According to HSE06, Bi2InSe4Cl (C2/m) has a theoretical min. direct gap of 2.005 eV.
According to r2SCAN with HSE06 band edges, a fluorine atom occupying an oxygen lattice site in Ba2SrWO6 (C2/m) (4i site at (0.28, 0, 0.21)) (remark: further charges may be stable) has an ε(1+/0) − Ev of 3.75 eV and an Ec − ε(1+/0) of 0.55 eV.
According to PBEsol, BaCa2P2 (P-3m1) has an average volume per atom of 29.9 Å³/atom.
According to r2SCAN, Sc14HfTi (Amm2) has a Hf local moment of 0.04 μB and a Ti local moment of -0.78 μB.
At the r2SCAN+rVV10 level, Ca4MgTe5 (R-3m) (remark: without LO-TO splitting) shows a highest phonon wavenumber at q = 0 (without LO–TO splitting) of 245 1/cm.
At the r2SCAN with HSE06 band edges level, the WSi2–Ga2AsP (110) interface (remark: this method failed a lab check: a barrier's change between two contacts on one III–V crystal; this method failed a lab check: a barrier's change between two nitrides or other such compounds on Si or Ge) shows an n-type Schottky barrier height of 1.07 eV and a p-type Schottky barrier height of 0.74 eV.
At the r2SCAN+rVV10 level, C6H8N10S2Zn (P-1) shows an elastic constant C44 of 4.8 GPa, an elastic constant C55 of 3.4 GPa, an elastic constant C66 of 4.1 GPa, an elastic constant C14 of 2.8 GPa, an elastic constant C15 of 1.3 GPa and an elastic constant C16 of 2.5 GPa.
According to HSE06, Pb4SnS5 (R-3m) has an average volume per atom of 26.1 Å³/atom.
At the PET-MAD-S 1.6 (machine-learned potential) level, a tin atom occupying a silver lattice site in B11 TiAg (1 of 16 replaced) shows a substitutional energy of -0.20 eV.
At the BEEF-vdW level, MnPtSi2 (P21) (FM ordering) (remark: doubtful: it includes the strain energy of another functional's geometry) shows an E_form of -0.37 eV per atom.
At the r2SCAN level, LaMgCu2Zn (I-4m2) shows an ωp of 5.48 eV, an rms electron group velocity at EF of 6.06 ×10⁵ m/s, a product of resistivity and mean free path of 10.3 ×10⁻¹⁶ Ω m², a smallest principal plasma frequency of 5.42 eV, a largest principal plasma frequency of 5.50 eV and a resistivity × MFP along the best axis of 10.2 ×10⁻¹⁶ Ω m².
At the r2SCAN with HSE06 band edges level, a carbon atom occupying an arsenic lattice site in Al2AsP (P-4m2) (under the most favorable growth conditions for the defect) shows a defect formation energy ΔHD,q (q = +1, EF = EV) of 2.75 eV, a defect formation energy ΔHD,q (q = 0, EF = EV) of 2.14 eV and a defect formation energy ΔHD,q (q = -1, EF = EV) of 2.21 eV.
According to r2SCAN+rVV10, CuSbSe3 (Cmc21) has an unscreened Drude ħω_p of 2.32 eV, a smallest eigenvalue of the unscreened plasma frequency tensor of 1.51 eV, an energy of the lowest plasmon mode of 18.21 eV, a solar absorptance of an opaque sample of 58 %, a luminous transmittance T_lum for a 10 nm thin film of 55 % and a hyperbolic bandwidth of 0.00 eV.
At the PBEsol level, KRbGeAs2 (Ima2) (remark: doubtful) shows a static dielectric constant ε0 of 12.2.
At the r2SCAN+rVV10 level, CsLaGeSe4 (P21) shows a splitting of the top two valence bands of 0.16 eV.
At the r2SCAN level, Cs4KMg3F12 (Im-3m) shows a F-2p N(EF) per eV per F atom of 1.41.